With LDA, we obtain for BaAg2S2 in P-3m1 a volume of the conventional unit cell of 111.0 Å³ and a number of formula units Z of 1.
With rev-vdW-DF2, we obtain for CdAlCl4 in P-1 a unit cell volume (Z = 2) of 322.0 Å³ and a volume per atom of 26.83 Å³.
With r2SCAN, we obtain for CsLiSeO4 in F-43m a conventional cell volume (28 atoms) of 539.7 Å³.
Calculations on Cs2ZnGe3S8 in P21/c with vdW-DF3-opt2 (remark: it relaxed far from the starting structure) yield a unit cell volume of 1500 Å³ and a number of formula units Z of 4.
With r2SCAN, we obtain for Cd2Bi in P6/mmm a unit-cell volume (Z = 1) of 79.12 Å³ and a volume per atom of 26.37 Å³.
Calculations on Zr3Ga2 in P4/mbm with PET-OMAD-S (machine-learned potential) yield a cell volume V (Z = 2) of 193.9 Å³.
With r2SCAN, we obtain for BiRh2O6 in Pnnm a volume of the conventional unit cell (18 atoms) of 207.7 Å³.
With r2SCAN+rVV10, we obtain for Ag8TlSe in Cmcm a unit cell volume of 768.4 Å³, a number of atoms in the cell of 40 and a volume per atom of 19.21 Å³.
Calculations on Cs10Pt3Ge4 in I-42m with r2SCAN yield a unit cell volume of 1416 Å³ and a number of formula units Z of 2.
With MACE-MPA-0 (machine-learned potential), we obtain for PdAu2In in P3m1 a conventional cell volume (Z = 1) of 74.98 Å³.
With rMS-RPBEl, we obtain for SrCuNiP2 in I-4m2 a cell volume of 160.0 Å³ and a number of formula units Z of 2.
With PET-OMat-S (machine-learned potential), we obtain for Ti3Mo2Co in P4/mmm a conventional cell volume (Z = 1) of 89.62 Å³.
With r2SCAN, we obtain for LiCrN2 in I-42d a conventional cell volume (16 atoms) of 174.2 Å³.
Calculations on La2Mn2O3Se2 in I4/mmm with PBEsol yield a unit cell volume (18 atoms) of 307.9 Å³.
With PBE, we obtain for Nb2CGa MAX phase in P63/mmc a unit cell volume (Z = 2) of 117.9 Å³.
With rVV10, we obtain for CoGa3 in P4_2/mnm a volume of the conventional unit cell (16 atoms) of 261.0 Å³.